Calculated properties

crystal; symmetry; method; result
Mo14TiV; Cmmm; r2SCAN; "electric field gradient (EFG) Vzz at titanium nuclei -0.40 ×10²¹ V/m²; EFG asymmetry (Ti) 0.71; magnitude of the Ti quadrupole coupling constant 2.41 MHz; highest Ti NQR frequency 0.489 MHz; electric field gradient (EFG) Vzz at vanadium nuclei 0.43 ×10²¹ V/m²; EFG asymmetry (V) 0.87"
Mg2P2Se6; R-3; r2SCAN+rVV10; "linear strain along a (%) per 1% increase in volume 0.15; percent change in lattice parameter c per 1% change in volume 0.71"